Simulation summary

HSE06 run on Mg6N2PSb (P4/mmm, no. 123) finished: E_form = -0.74 eV per atom
r2SCAN run on BaIr2Zn3 (P6/mmm, no. 191) finished: E_form = -0.22 eV per atom